Formula	Space group	System	Theory	Remark	Lower limit of the stable charge-state range [e]
monoclinic ZrO₂	-	defect pair of a tantalum-for-zirconium substitution and a nitrogen-for-oxygen substitution	HSE06	shallow levels aren't counted	-1
zircon-type ZrSiO₄	-	defect pair of a phosphorus-for-silicon substitution and a phosphorus-for-silicon substitution	HSE06	some electrons of P_Si–P_Si(-4) may be the host's own; P_Si–P_Si(-4) may not be converged; shallow levels aren't counted	-4
zincite (ZnO)	-	defect pair of a nitrogen-for-oxygen substitution and a lithium-for-zinc substitution	HSE06	shallow levels aren't counted	-1
zinc-blende InP	-	defect pair of an indium vacancy and a zinc-for-indium substitution	HSE06	Zn_In–v_In can rearrange into a lower defect; shallow levels aren't counted	-3
m-HfO₂	-	defect pair of a tantalum-for-hafnium substitution and a calcium-for-hafnium substitution	HSE06	shallow levels aren't counted	-3
CaF₂	Fm3̄m, No. 225	defect pair of a lanthanum-for-calcium substitution and a lanthanum-for-calcium substitution	HSE06	the host may rearrange around La_Ca–La_Ca(-2); shallow levels aren't counted	-2
zinc-blende ZnS	-	zinc vacancy	HSE06	shallow levels aren't counted	-2
alpha-Al₂O₃	-	defect pair of a lanthanum-for-aluminum substitution and a germanium-for-aluminum substitution	HSE06	some electrons of Ge_Al–La_Al(-3) may be the host's own; shallow levels aren't counted	-3
hexagonal GaN	-	defect pair of a phosphorus-for-nitrogen substitution and a cadmium-for-gallium substitution	HSE06	Cd_Ga–P_N can rearrange into a lower defect; shallow levels aren't counted	-1
BN	F-43m	Be on B's site next to a vacancy of N	HSE06	Be_B–v_N(-2) has rearranged away from the named sites; shallow levels aren't counted	-2